{"formula": "cubic GaP", "xc": "PBE+D3", "unit cell volume [Å³]": 164.4, "number of formula units Z": 4, "volume per atom [Å³]": 20.55}
{"formula": "Mg3AsBi", "sg": "Pm", "xc": "PBEsol", "remark": "doubtful: this method may have relaxed the cell to another structure than the given one", "unit cell volume (5 atoms) [Å³]": 132.4}
{"formula": "Zn₂Au₆Cu", "sg": "#12", "xc": "r2SCAN", "unit cell volume (18 atoms) [Å³]": 290.3}
{"formula": "Co₂MgPbF₈", "sg": "#10", "xc": "r²SCAN+U", "unit cell volume (12 atoms) [Å³]": 159.2, "volume per atom [Å³]": 13.27}
{"formula": "Ni₂Pd₂TiHf₂Sb₄", "sg": "#6", "xc": "PBEsol", "unit cell volume (Z = 1) [Å³]": 205.1}
{"formula": "InSbSe₃", "sg": "#160", "xc": "PBEsol+D3(BJ)", "unit cell volume (hexagonal axes, 15 atoms) [Å³]": 361.1}
{"formula": "AlInCl₄", "sg": "#19", "xc": "r2SCAN", "unit cell volume [Å³]": 740.2, "number of formula units Z": 4}
{"formula": "Pb3Ge5", "sg": "P3m1", "xc": "PBEsol", "unit cell volume (Z = 1) [Å³]": 225.4}
{"formula": "Zn₃MgSe₂Te₂", "sg": "#156", "xc": "r2SCAN", "unit cell volume [Å³]": 214.1, "number of formula units Z": 1, "volume per atom [Å³]": 26.76}
{"formula": "HfONH", "sg": "#87", "xc": "r²SCAN+D4", "unit cell volume [Å³]": 389.1, "number of formula units Z": 8}
{"formula": "TiAuIn2", "sg": "P4/mmm", "xc": "rev-vdW-DF2", "unit cell volume (Z = 1) [Å³]": 77.63}
{"formula": "NiCoFe", "sg": "#107", "xc": "EAM (force field)", "unit cell volume [Å³]": 67.87, "number of atoms in the cell": 6}